When TiSiO₄ (titanium orthosilicate) [I4̄, #82] is calculated with PW91, the cell volume is 252.5 Å³ and the number of formula units Z is 2.
When Ga₂Al₂NAs₃ [Cm, #8] is calculated with HSE12s, the volume of the unit cell is 304.6 Å³ and the number of atoms in the cell is 16.
We ran r2SCAN meta-GGA on LiRu₂Ir₂Pd intermetallic [P4/mmm, #123] and found that its unit cell volume is 81.66 Å³ and its number of formula units Z is 1.
We ran MS0 on MgZn₂S₃ (magnesium zinc sulfide) [R3m, #160] and found that its unit cell volume (hexagonal axes) is 372.5 Å³ and its number of atoms in the cell is 18.
When CdZn₅Se₆ (cadmium zinc selenide) [P3m1, #156] is calculated with PET-OMAD-S (machine-learned potential), the unit cell volume is 279.4 Å³ and the number of formula units Z is 1.
We ran PET-MAD-S 1.6 (machine-learned potential) on Y₃AlSe₂ (yttrium aluminum selenide) [Immm, #71] and found that its volume of the unit cell (Z = 2) is 308.5 Å³.
We ran r2SCAN meta-GGA on Hf₆GaP₂ (hafnium gallium phosphide) [P6̄2m, #189] and found that its unit cell volume is 166.1 Å³, its number of formula units Z is 1 and its volume per atom is 18.46 Å³.
When GaAl₃Te₆ (gallium aluminum telluride) [P1, #1] is calculated with r2SCAN meta-GGA, the unit cell volume is 324.7 Å³ and the number of formula units Z is 1.
We ran r2SCAN+rVV10 on BaPb(BO₃)₂ [R3̄, #148] and found that its conventional cell volume (hexagonal axes) is 406.8 Å³, its number of formula units Z is 3 and its volume per atom is 13.56 Å³.
When Rh₄Cu₂In₂BC [I4/mmm, #139] is calculated with HSE12, the unit-cell volume (Z = 2) is 265.1 Å³ and the volume per atom is 13.26 Å³.
We ran SevenNet-0 (machine-learned potential) on Cs₂CuAsBr₆ [Fm3̄m, #225] and found that its cell volume (40 atoms) is 1283 Å³.
We ran r2SCAN+U on LiMnCrF₆ (lithium manganese chromium fluoride) [P3̄1c, #163] and found that its cell volume (18 atoms) is 201.1 Å³ and its volume per atom is 11.17 Å³.